First-principles data

Formula & Space group & Functional & Result \\
\hline
Bi$_{2}$Te$_{5}$ & C2/m, no. 12 & LDA & conventional cell volume 466.4 Å³; number of atoms in the cell 14; volume per atom 33.31 Å³ \\
β-HgS & - & MS-PBEl & unit cell volume 212.4 Å³; number of atoms in the cell 8 \\